DFT results

compound; space group; theory; remark; result
LiBrO₄·3H₂O; P6₃mc; r2SCAN+rVV10; -; electron band mass 0.94 mₑ
AgAu2Zn3; Cmmm; r²SCAN; -; "elastic stiffness C11 181 GPa; elastic stiffness C12 73.4 GPa; elastic stiffness C13 121 GPa; elastic stiffness C22 170 GPa; elastic stiffness C23 120 GPa; elastic stiffness C33 128 GPa"
hexagonal MoN (101̄0) covered by cubic Pt (100); -; r2SCAN+rVV10; -; "work of separation 4.13 J/m²; smallest cross-interface atomic separation 1.95 angstrom; ΔΦ (film relative to the substrate) 1.40 eV"
Sn (100) in contact with wolframite-structured ZnWO₄ (010); -; r2SCAN+rVV10; this method failed a lab check: a work of adhesion's change between two substrates; "work of separation 0.46 J/m²; adhesion work (no more than twice the surface energy of the metal) 0.46 J/m²; angle of contact 103 deg"